formula & functional & work of separation [J/m²] & shortest distance across [Å] & interface dipole [eV] \\
\hline
TiO2(110) (P4_2/mnm) covered by MgF2(110), coincidence cell 4 & r²SCAN+rVV10 & 0.772 & 1.92 & 0.734 \\